TiWO4 [I4_1md] by r2SCAN meta-GGA → conventional cell volume 261.8 Å³, number of atoms in the cell 24
NbWSi [Pnma] by r2SCAN+SOC → volume of the unit cell 186.3 Å³, number of formula units Z 4
Sn2GeTe3 [P-3m1] by GGA-PBE → unit cell volume (6 atoms) 184.7 Å³
BaSr7Zn4S12 [Pm] by GGA-PBE → unit cell volume (24 atoms) 587.4 Å³, volume per atom 24.48 Å³
InB2N2P [Amm2] by r2SCAN+rVV10 → volume of the conventional unit cell 331.8 Å³, number of formula units Z 4, volume per atom 13.82 Å³
RuRhNi3Al5 [P4mm] by r2SCAN meta-GGA → cell volume 123.8 Å³, number of atoms in the cell 10
ilmenite NiTiO3 by HSE06 hybrid DFT → conventional cell volume (hexagonal axes, Z = 6) 301.2 Å³, volume per atom 10.04 Å³
CsLiBe2I3Br3 [P1] by r2SCAN+rVV10 → unit cell volume (10 atoms) 317.6 Å³